Calculated properties

monoclinic C₄H₈AgNO₄S₂ (P2₁/c) by r2SCAN+rVV10 => field gradient Vzz (Ag) -10.9 ×10²¹ V/m², field gradient's asymmetry (Ag) 0.54, field gradient Vzz (N) 0.41 ×10²¹ V/m², field gradient's asymmetry (N) 0.72, quadrupole coupling size (N) 0.203 MHz, highest NQR line (N) 0.189 MHz
tetragonal BaCdI₄ (I4₁/amd) by r2SCAN+rVV10 => field gradient Vzz (Ba) 0.117 ×10²¹ V/m², field gradient's asymmetry (Ba) 0.00, quadrupole coupling size (Ba) 0.665 MHz, highest NQR line (Ba) 0.333 MHz, field gradient Vzz (Cd) -3.97 ×10²¹ V/m², field gradient's asymmetry (Cd) 0.00
tetragonal RbCdIn₂Cl₅ (I4/mcm) by r2SCAN+rVV10 => field gradient Vzz (Rb) 0.45 ×10²¹ V/m², field gradient's asymmetry (Rb) 0.00, quadrupole coupling size (Rb) 1.44 MHz, highest NQR line (Rb) 0.721 MHz, field gradient Vzz (Cd) -2.99 ×10²¹ V/m², field gradient's asymmetry (Cd) 0.00
monoclinic AgTeCl (C2/m) by r2SCAN+rVV10 => field gradient Vzz (Ag) 11.5 ×10²¹ V/m², field gradient's asymmetry (Ag) 0.24, field gradient Vzz (Te) 39.0 ×10²¹ V/m², field gradient's asymmetry (Te) 0.59, field gradient Vzz (Cl) -7.53 ×10²¹ V/m², field gradient's asymmetry (Cl) 0.39
monoclinic BiAlTe₃ (P2₁/m) by r2SCAN+rVV10 => field gradient Vzz (Bi) 8.84 ×10²¹ V/m², field gradient's asymmetry (Bi) 0.78, quadrupole coupling size (Bi) 90.2 MHz, highest NQR line (Bi) 14.3 MHz, field gradient Vzz (Al) -1.67 ×10²¹ V/m², field gradient's asymmetry (Al) 0.05
rhombohedral CaMg₄Zn₂ (R3̄m) by r²SCAN => field gradient Vzz (Ca) -1.03 ×10²¹ V/m², field gradient's asymmetry (Ca) 0.00, quadrupole coupling size (Ca) 1.02 MHz, highest NQR line (Ca) 0.219 MHz, field gradient Vzz (Zn) 2.53 ×10²¹ V/m², field gradient's asymmetry (Zn) 0.00
monoclinic Ti₂Pd₅Pt₅ (C2/m) by r²SCAN => field gradient Vzz (Ti) 1.38 ×10²¹ V/m², field gradient's asymmetry (Ti) 0.13, quadrupole coupling size (Ti) 8.22 MHz, highest NQR line (Ti) 1.76 MHz
orthorhombic KSr₂NbO₅ (Immm) by r²SCAN => field gradient Vzz (K) 3.14 ×10²¹ V/m², field gradient's asymmetry (K) 0.03, quadrupole coupling size (K) 4.57 MHz, highest NQR line (K) 2.29 MHz, field gradient Vzz (Sr) 6.09 ×10²¹ V/m², field gradient's asymmetry (Sr) 0.61